Task: estimate the r²SCAN result for Hf3Nb5Ru4 (space group I4/mmm).
Answer: cell volume V 414.9 Å³, number of atoms in the cell 24 and volume per atom 17.29 Å³

Q: What does PET-OMAD-S (machine-learned potential) give for rhombohedral CdB2GeO6 (space group #148)?
A: The volume of the unit cell (hexagonal axes, 30 atoms) is 291.2 Å³.

Q: What does MACE-MPA-0 (machine-learned potential) give for Ti3Se (space group R-3c)?
A: The unit-cell volume (hexagonal axes, 24 atoms) is 450.8 Å³.

Task: estimate the r²SCAN result for ZrMo3N4 (space group Pm-3m).
Answer: unit-cell volume 86.00 Å³, number of formula units Z 1 and volume per atom 10.75 Å³

Q: What does r²SCAN give for tetragonal La2ScSnN (space group #123)?
A: The unit cell volume is 120.4 Å³, the number of atoms in the cell is 5 and the volume per atom is 24.08 Å³.

Q: What does LDA give for trigonal Zr10SiAsSb6 (space group #162)?
A: The unit cell volume is 361.0 Å³ and the number of atoms in the cell is 18.

Task: estimate the r²SCAN result for tetragonal ZrCu2Si2 (space group #139).
Answer: volume of the unit cell 142.5 Å³, number of formula units Z 2 and volume per atom 14.25 Å³

Q: What does HSE06 give for tetragonal MnBeZn2O4 (space group #121)?
A: The unit cell volume is 170.6 Å³ and the number of formula units Z is 2.